MgGaAlSnAs4 in Pc; a photovoltaic cell's simulation (drift-diffusion, with HSE06's gap and AMSET on r²SCAN's bands); solar cell efficiency: 17.5 %; solar cell fill factor in sunlight: 77 %; short-circuit responsivity under the solar spectrum: 333 mA/W; open-circuit voltage under solar illumination: 0.68 V